First-principles data

Task: estimate the optB86b-vdW result for the titanium indium oxide Ti2InO in P63/mmc, no. 194.
Answer: unit cell volume (Z = 2) 114.4 Å³ and volume per atom 14.30 Å³

Task: estimate the DFT-r2SCAN result for the sodium tantalum nitride NaTaN2 in R-3m, no. 166.
Answer: unit cell volume (hexagonal axes) 142.7 Å³ and number of formula units Z 3